Computed values

According to HSE06, on the structure from r2SCAN, of the electrons alone, at long wavelengths, Na4Eu(CN2)3 [Im-3m] has a refractive index from the HSE06 hybrid functional of 1.838 and a Δn (HSE06) of 0.000.